First-principles data

Q: What does PET-OMat-S (machine-learned potential) give for hexagonal LiO (P63/mmc)?
A: The cell volume V (8 atoms) is 66.05 Å³.

Task: estimate the DFT (r2SCAN) result for Sc6PtAs2 (P-62m).
Answer: cell volume V (9 atoms) 184.0 Å³

Task: estimate the PET-OMAD-S (machine-learned potential) result for Pt<sub>3</sub>RuZr<sub>2</sub>Si<sub>4</sub> (#115).
Answer: cell volume V 157.5 Å³, number of atoms in the cell 10 and volume per atom 15.75 Å³

Q: What does DFT (r2SCAN) give for ZnAu<sub>11</sub>Ba (#12)?
A: The cell volume V is 505.7 Å³ and the number of formula units Z is 2.

Q: What does r²SCAN+rVV10 give for SrH<sub>4</sub>P<sub>2</sub>O<sub>4</sub> (#15)?
A: The cell volume V (44 atoms) is 528.9 Å³.

Task: estimate the DFT (r2SCAN) result for ThNdCN (#129).
Answer: cell volume V 145.4 Å³, number of atoms in the cell 8 and volume per atom 18.18 Å³

Q: What does r²SCANh give for SrHI<sub>3</sub>O<sub>9</sub> (#14)?
A: The cell volume V (56 atoms) is 836.6 Å³.

Task: estimate the WC result for BiSb6 (C2/m).
Answer: cell volume V 420.5 Å³ and number of formula units Z 2

Q: What does DFT (r2SCAN) give for Sb (#221)?
A: The cell volume V (1 atom) is 29.24 Å³.

Q: What does rev-vdW-DF2 give for MoWSe<sub>4</sub> (#187)?
A: The cell volume V is 123.4 Å³, the number of atoms in the cell is 6 and the volume per atom is 20.56 Å³.

Q: What does DFT-PBEsol give for Be<sub>5</sub>LiH<sub>11</sub> (#20)?
A: The cell volume V (Z = 4) is 528.4 Å³.

Task: estimate the DFT (r2SCAN) result for Mg4HfPt5 (P4/mmm).
Answer: cell volume V 161.3 Å³ and number of atoms in the cell 10

Task: estimate the DFT (r2SCAN) result for Ga<sub>8</sub>Ag<sub>3</sub>La<sub>3</sub> (#71).
Answer: cell volume V 573.4 Å³ and number of formula units Z 2

Q: What does r²SCAN+rVV10 give for Ta<sub>2</sub>S<sub>3</sub> (#11)?
A: The cell volume V is 175.4 Å³ and the number of formula units Z is 2.

Q: What does DFT-PBE give for Pb3ZnS4 (R-3m)?
A: The cell volume V (hexagonal axes) is 581.4 Å³ and the number of atoms in the cell is 24.

Q: What does r²SCAN+rVV10 give for Bi5Se8 (F-43m)?
A: The cell volume V is 1715 Å³, the number of atoms in the cell is 52 and the volume per atom is 32.98 Å³.